First-principles data

GaAlBP3 in P3m1; r²SCAN; formation energy per atom: -0.34 eV/atom
C$_{16}$H$_{23}$NO$_8$ in P1; r2SCAN+rVV10; formation energy per atom: -0.33 eV/atom
CuMgNiCoSe$_4$ in P3m1; r2SCAN+rVV10; formation energy per atom: -0.51 eV/atom
Cd$_2$HgZnTe$_4$ in R3m; optB88-vdW (remark: doubtful: it includes the strain energy of another functional's geometry); formation energy per atom: -0.32 eV/atom